{"compound": "calcium ferrite-type MgAl2O4", "space_group": "Pnma", "system": "at 300 K", "method": "DFT (r2SCAN)", "phonon thermal conductivity (κph) [W m-1 K-1]": 9.7, "monoisotopic lattice thermal conductivity [W m-1 K-1]": 9.7, "lattice thermal conductivity including grain-boundary scattering (100 nm grains) [W m-1 K-1]": 7.8, "lattice component of thermal diffusivity [mm²/s]": 3.0, "isochoric volumetric heat capacity [MJ/(m³ K)]": 3.26, "mode-heat-capacity-weighted average anharmonic linewidth as a percentage of frequency": 1.9, "measured": "MgAl2O4 (spinel, Fd-3m): thermal conductivity = 15.1 W/(m K) (ceramic)"}
{"compound": "orthorhombic barium iron ruthenium oxide Ba4FeRuO8", "space_group": "#65", "system": "for T = 600 K", "method": "r2SCAN+U", "phonon thermal conductivity (κph) [W m-1 K-1]": 2.6, "monoisotopic lattice thermal conductivity [W m-1 K-1]": 2.6, "lattice thermal conductivity including grain-boundary scattering (100 nm grains) [W m-1 K-1]": 2.0, "lattice component of thermal diffusivity [mm²/s]": 1.0, "isochoric volumetric heat capacity [MJ/(m³ K)]": 2.56, "mode-heat-capacity-weighted average anharmonic linewidth as a percentage of frequency": 5.3}